DFT results

| formula | space group | theory | unit cell volume [Å³] | number of atoms in the cell | volume per atom [Å³] |
|---|---|---|---|---|---|
| NiZr3O | Cmcm | DFT (PBEsol) | 312.5 | 20 | 15.63 |